Calculated properties

r2SCAN predicts that Th2RuAl3 [P63/mmc] has a unit-cell volume (12 atoms) of 243.4 Å³.
MACE-MPA-0 (machine-learned potential) gives Sc2PBr3 [P4/mmm] a unit-cell volume (6 atoms) of 153.6 Å³.
r²SCAN+rVV10 gives CsHf2(AsO4)3 [#167] a unit-cell volume (hexagonal axes) of 1732 Å³ and a number of formula units Z of 6.
r²SCAN+rVV10+SOC gives BaYAgS2Se [Cmcm] a unit-cell volume of 605.1 Å³, a number of atoms in the cell of 24 and a volume per atom of 25.21 Å³.
PBEsol gives Cu3O4 [#227] a unit-cell volume of 553.2 Å³, a number of atoms in the cell of 56 and a volume per atom of 9.878 Å³.
HSE06 predicts that YTa7O19 [#188] has a unit-cell volume of 662.0 Å³, a number of atoms in the cell of 54 and a volume per atom of 12.26 Å³.
r2SCAN gives Hf2Ag [#139] a unit-cell volume of 122.7 Å³ and a number of atoms in the cell of 6.
r2SCAN predicts that LiReO4 [I-43m] has a unit-cell volume (Z = 8) of 1460 Å³ and a volume per atom of 30.41 Å³.
LDA predicts that BaCdH2O2At2 [#8] has a unit-cell volume of 371.4 Å³ and a number of atoms in the cell of 16.
MACE-MPA-0 (machine-learned potential) predicts that In3PAsSb [Imm2] has a unit-cell volume (Z = 2) of 367.7 Å³ and a volume per atom of 30.64 Å³.
GFN1-xTB (tight binding) predicts that GeSi2 [#119] has a unit-cell volume of 272.9 Å³ and a number of atoms in the cell of 12.
r²SCAN+rVV10 predicts that NaPbP [#186] has a unit-cell volume of 159.0 Å³ and a number of formula units Z of 2.
MACE-MPA-0 (machine-learned potential) gives Co2PtNi6 [C2/m] a unit-cell volume of 208.3 Å³, a number of formula units Z of 2 and a volume per atom of 11.57 Å³.
r²SCAN+rVV10 gives In3AlP4 [P-43m] a unit-cell volume of 192.7 Å³ and a number of atoms in the cell of 8.
PBEsol gives LaAgOS [P3m1] a unit-cell volume (4 atoms) of 85.51 Å³.
GFN1-xTB (tight binding) predicts that InGa2Al3As5P [#8] has a unit-cell volume of 547.7 Å³, a number of formula units Z of 2 and a volume per atom of 22.82 Å³.